Computed values

orthorhombic Ho2SiO4Se (Pbcm, No. 57) was studied in r²SCAN, where its frequency of the strongest IR mode equals 949 1/cm, its integrated molar absorption coefficient of the strongest IR band equals 957 km/mol, its total IR intensity equals 5956 km/mol and its wavenumber of the highest-lying longitudinal polar phonon equals 1004 1/cm. rhombohedral NbAu3Se3Te (R3m, No. 160) was studied in SCAN, where its effective mass of electrons equals 0.21 mₑ. Within r2SCAN with HSE06 band edges, Ru2Si on F-terminated diamond(110) (remark: this method failed its lab check) is found to have a Schottky barrier to the conduction band of 1.11 eV and a Schottky barrier to the valence band of 4.18 eV. orthorhombic TiHfB4 (Immm, No. 71) was studied in r²SCAN, where its unscreened free-electron (Drude) plasma energy equals 4.13 eV, its lowest bare plasma energy over all polarisations equals 3.99 eV, its lowest bulk plasmon energy equals 22.26 eV, its solar absorptance of an opaque sample equals 44 %, its T_lum (film thickness 10 nm) equals 22 % and its width of the hyperbolic region equals 0.00 eV. Within HSE, monoclinic C18H5 (P2/m, No. 10) (carriers: holes) (remark: or more) is found to have a largest eigenvalue of the HSE06 hole effective mass tensor of 50 mₑ. the 2D heterostructure MoxW1−xSe2 (x = 0.5)/molybdenum disulfide was studied in r2SCAN+rVV10, where its interlayer binding energy per unit area equals 17.57 meV/Å², its interlayer separation equals 3.487 angstrom and its interface dipole (ID) equals -0.034 eV. Within r²SCAN, orthorhombic Ga2CoLa5 (Pbam, No. 55) is found to have an unscreened free-electron (Drude) plasma energy of 1.97 eV, a lowest bare plasma energy over all polarisations of 1.68 eV, a lowest bulk plasmon energy of 11.14 eV, a quasi-static Q_LSPR (−ε_1/ε_2) at 633 nm of 0.06, a solar absorptance of an opaque sample of 40 % and a T_lum (film thickness 10 nm) of 22 %. Within GGA-PBEsol, SrCaMg6 (P4/mmm) is found to have a volume per atom of 27 Å³ per atom. BiCdSe2Cl (C2/m) was studied in r2SCAN shifted to the HSE06 gap+SOC, where its refractive index (589 nm, 31° from c) equals 3.17, its index of refraction at 28° to the a-axis for a wavelength of 589 nm equals 4.01 and its n (E ∥ b, λ = 589 nm) equals 4.48. orthorhombic Sn2Nb3Ta3 (Pmm2, No. 25) was studied in r²SCAN, where its unscreened free-electron (Drude) plasma energy equals 3.44 eV, its lowest bare plasma energy over all polarisations equals 3.33 eV, its lowest bulk plasmon energy equals 19.29 eV, its solar absorptance of an opaque sample equals 42 %, its T_lum (film thickness 10 nm) equals 19 % and its width of the hyperbolic region equals 0.00 eV. Within r2SCAN shifted to the HSE06 gap+SOC, BiInTe3 (P21/m) is found to have a calculated onset–gap separation (E_onset − E_gap) of 0.26 eV, a direct contribution to the absorption coefficient at 589 nm of 25 per μm and a theoretical maximum power conversion efficiency of a 0.5 μm thick solar cell from direct absorption of 6.6 %. Within r²SCAN, Y2Ni2Ga (Cmmm) is found to have a mean Y Bader volume of 15.8 Å³, a mean Ni Bader volume of 18.4 Å³ and a mean Ga Bader volume of 26.3 Å³. Bi25FeO40 (P23) was studied in r2SCAN+U, where its stabilization energy of the most stable spin configuration found, collinear or not, relative to the trial's own configuration equals 0.5 meV per magnetic atom, its stabilisation energy of non-collinear magnetic order at fixed crystal structure equals 0.0 meV per magnetic atom, its energy lowering from the most stable collinear to a non-collinear spin structure equals 0.0 meV per magnetic atom, its noncoplanar stabilization energy relative to the most stable coplanar or collinear spin configuration equals 0.0 meV per magnetic atom, its stabilisation of the most favourable collinear or non-collinear magnetic structure with respect to FM equals 0.0 meV per magnetic atom and its magnetisation with non-collinear order allowed equals 0.00 T. Within r2SCAN+rVV10 shifted to the HSE06 gap, monoclinic BaAs2P (C2/m, No. 12) is found to have a refractive index extrapolated to infinite wavelength of 3.17, an electronic dielectric constant of 10.1, an optical constant n at 589 nm of 3.66, a Δn(λ → ∞) of 0.258, a 589 nm birefringence of 0.431 and an E_onset (direct absorption, α = 1/μm) of 1.61 eV. Within r2SCAN+U+rVV10, orthorhombic MnSr3Br8 (C222, No. 21) is found to have a nearest-neighbour Mn–Br distance of 2.69 angstrom and a nearest-neighbour Sr–Br distance of 2.99 angstrom. Within HSE, Zr on Al's site in amorphous Zr2Al2O7 (remark: this method failed its lab check; a learned potential made the glass) is found to have a standard deviation of the (+1/0) charge transition level above the VBM across sites of 0.15 eV, a standard deviation of the (0/-1) charge transition level above the VBM across sites of 0.21 eV and a standard deviation of the (+1/-1) charge transition level above the VBM across sites of 0.09 eV. Within r2SCAN with HSE06 band edges, substitutional Sr on the Ag site (Sr_Ag) in orthorhombic CdAg2GeS4 (Pmn21, No. 31) (in the growth regime where the defect forms most readily) (remark: further charges may be stable) is found to have an energy of formation for net charge +1 with the electron chemical potential at the VBM of 0.25 eV, an energy of formation for net charge 0 with the electron chemical potential at the VBM of 1.98 eV and an energy of formation for net charge -1 with the electron chemical potential at the VBM of 3.87 eV. BaFe2(P2O7)F2 (Pmmn) was studied in Boltzmann equation in r2SCAN+U, where its relative contribution of phonon coherences to the lattice thermal conductivity at room temperature (BTE, r2SCAN+U) equals 22.51 % and its r2SCAN+U average phonon linewidth-to-frequency ratio at room temperature equals 5.0 %. triclinic Li2Si3GeAs6 (P1, No. 1) was studied in GGA-PBEsol, where its volume per atom equals 22 Å³ per atom. Within r2SCAN+rVV10 with HSE06 band edges, substitutional vanadium on the Cd site in rhombohedral Cd4SeS3 (R3m, No. 160) (site 3a: 0 0 0) is found to have a (+1/0) charge transition level above the VBM of 1.50 eV and a donor ionization energy (+1/0) of 0.21 eV. Within r²SCAN, orthorhombic RhPd2Ge (Fmmm, No. 69) is found to have a R(450 nm) of 57 %, a R(550 nm) of 60 %, a R(633 nm) of 60 % and a R(650 nm) of 60 %. CaYRh2In4 (Amm2) was studied in r²SCAN, where its wavelength of the dip in R(λ) equals 520 nm and its reflectance at the dip equals 46 %. monoclinic TlAsP2Se6 (P21, No. 4) was studied in r2SCAN+rVV10, where its mean net atomic charge of Tl from Bader analysis equals 0.59 e, its mean net atomic charge of As from Bader analysis equals 0.62 e, its mean net atomic charge of P from Bader analysis equals 0.41 e and its mean net atomic charge of Se from Bader analysis equals -0.34 e. monoclinic Al3Co2La3 (C2/m, No. 12) was studied in r²SCAN, where its calculated energy band gap equals 0.0 eV.